crystal  space group  method  total spin moment [μB per formula unit]
LuHfTaO$_{6}$  P-6, No. 174  r²SCAN  0.00